DFT results

Task: estimate the r²SCAN with HSE06's shift result for amorphous Si<sub>67</sub>H<sub>33</sub> (2.182 g/cm3) (remark: a learned potential made the glass; this method failed a lab check: refractive index).
Answer: refractive index at 633 nm 3.709